{"compound": "HfTiSn2O6", "space_group": "R3", "system": "gap: G0W0", "method": "the Bethe-Salpeter equation (on r2SCAN's bands)", "BSE-calculated electron–hole binding energy of the lowest-lying spin-singlet exciton [eV]": 0.353, "energy difference ΔE between the lowest bright exciton and the lowest singlet state [meV]": 0.000, "offset above S1 of the lowest singlet exciton that is not optically dark [meV]": 0.000, "total oscillator strength of the lowest bright exciton [per nm³]": 0.40, "oscillator strength f of the lowest-energy bright exciton, maximized over light polarization [per nm³]": 0.6, "E(S1) − E(T1) [meV]": 27.7}
{"compound": "PtTe", "space_group": "R-3m", "method": "Eliashberg theory (on r2SCAN's linear response, with PBEsol's spin-orbit correction)", "product λ⟨ω²⟩ of EPC constant and mean square phonon frequency in r2SCAN, with any SOC correction [meV²]": 65, "r2SCAN logarithmically averaged phonon energy ħω_log, with the spin-orbit coupling correction if any [meV]": 9.5}